Co<sub>0.5</sub>Ir<sub>0.5</sub>Al (Pm-3m), random alloy | r²SCAN | energy of mixing: -3.0 meV atom⁻¹ | solid-solution interaction parameter W: -0.024 eV per shared site | crystallographic density D<sub>x</sub>: 10.1 g/cm³ | volume expansion relative to Vegard's rule: 1.5 %
C<sub>12</sub>H<sub>18</sub>BrNO<sub>3</sub> (P2<sub>1</sub>) | r2SCAN+rVV10 | average volume of carbon atoms by Bader partitioning: 8.2 Å³ | average volume of hydrogen atoms by Bader partitioning: 6.5 Å³ | average volume of oxygen atoms by Bader partitioning: 16.2 Å³ | average volume of nitrogen atoms by Bader partitioning: 11.0 Å³ | average volume of bromine atoms by Bader partitioning: 38.3 Å³
Au6 In1 Zn2 (C2/m) | r²SCAN | density of states at the Fermi energy including spin-orbit interaction: 0.29 per eV per atom
Na1 P1 Zn1 (P4/nmm) | r²SCAN | conduction-band Fröhlich electron–phonon coupling constant: 0.735 | e⁻ polaron binding energy: 26 meV | effective mass of the electron polaron: 0.32 m_e | dimensionless Fröhlich hole–phonon coupling constant: 1.03 | binding energy of the hole polaron: 37 meV | h⁺ polaron eff. mass: 0.56 m_e
B4 Mo2 Ta1 V1 (Amm2) | r²SCAN | formation energy per atom: -0.7 eV per atom
Cu1 Mg1 O7 V2 (Cc), temperature: 300 | Boltzmann equation in r2SCAN+U | mean relative phonon linewidth at 300 K (r2SCAN+U): 4.6 % | fraction of the lattice thermal conductivity from wave-like tunneling at 300 K in r2SCAN with a Hubbard U correction: 38.8 %
Au2 Pd1 Sc3 (P4/mmm) | r²SCAN | density of states at the Fermi energy including spin-orbit interaction: 0.58 per eV per atom
Na2LiMnBr6 (P1) | r2SCAN+U+rVV10 shifted to the HSE06 gap | 589 nm refractive index along an indicatrix axis inclined at 21° to b: 1.38 | refractive index at 51° from [001] at a wavelength of 589 nm: 1.79 | refractive index n at 42° from [100] (λ = 589 nm): 2.30
Ni1 Pt3 Sn4 Sr2 (P-4m2) | r²SCAN | unscreened Drude plasma energy: 4.51 eV | lowest of the three principal unscreened plasma energies: 3.00 eV | lowest plasmon excitation energy: 12.35 eV | LSPR quality factor −ε′/ε″ (λ = 633 nm): 0.60 | solar absorptivity of the opaque material: 37 % | visible light transmittance of a 10 nm film: 35 %
Cu1 Ni12 Sn3 (P4/mmm) | r²SCAN | formation energy per atom: -0.1 eV per atom
CaIr3Ge7 (R-3c) | r²SCAN | ρλ along the worst axis: 57.4 ×10⁻¹⁶ Ω m²
C1 Ge1 V2 (P6<sub>3</sub>/mmc) | GGA-PBE (remark: the same as without the splitting, since it is a metal in PBE) | NAC-corrected ω<sub>max</sub> at Γ: 673 1/cm
Cd1 Hg1 Mg1 Se3 (Imm2) | r²SCAN | volume: 28 Å^3/atom
ScHf2InC (P4/mmm) | r²SCAN | ρλ along the worst axis: 17.4 ×10⁻¹⁶ Ω m²
Cr3 N1 Ru1 (Pm-3m) | r²SCAN | log-log slope of magnetic moment versus volume: 2.00 | bulk modulus: 161 GPa
F-43m NbRuSb(110) on I41/amd ZrSiO4(100) | r2SCAN+rVV10 with HSE06 band edges | valence band discontinuity ΔE<sub>v</sub> (positive if higher in NbRuSb): 4.35 eV | conduction band discontinuity ΔE<sub>c</sub> (positive if higher in NbRuSb): -1.15 eV